[DFT (r2SCAN)] AgSn(SO4)2 [R-3]: hole effective mass m_h* in the (001) plane = 7.0 m_e
[r2SCAN+U] FeTi(PO4)2 [P2_1/m, monoclinic]: C46 = 0.1 GPa